Simulation summary

At the PET-MAD-S 1.6 (machine-learned potential) level, TaSi2CGe2 (No. 156) shows a unit cell volume (Z = 1) of 109.6 Å³ and a volume per atom of 18.27 Å³.